Calculated properties

compound; symmetry; method; unit cell volume (Z = 2) [Å³]
Ca1 Ge6 Se8 Sn1; Immm, orthorhombic; r²SCAN+rVV10; 740.2